Formula	Symmetry	Method	Volume of the unit cell [Å³]	Number of formula units Z
CaI5MnRb	C2/c	r2SCAN+U+rVV10	1392	4
anhydrous cadmium sulfate	Cmcm	r²SCAN	315.6	4